DFT results

## Hf1 Pt6 Si6 [P6/mmm]
PET-OMat-S (machine-learned potential) results
unit cell volume: 204.7 Å³
number of formula units Z: 1

## In2 O5 Si1 [Pnma]
PBE+D4 results
unit cell volume (Z = 4): 438.9 Å³

## La2 O2 Zr1 [I4/mmm]
r²SCAN+SOC results
unit cell volume: 258.7 Å³
number of atoms in the cell: 10

## S1 Se1 Te1 Zn3 [Cm]
MACE-MPA-0 (machine-learned potential) results
unit cell volume (Z = 2): 291.2 Å³
volume per atom: 24.27 Å³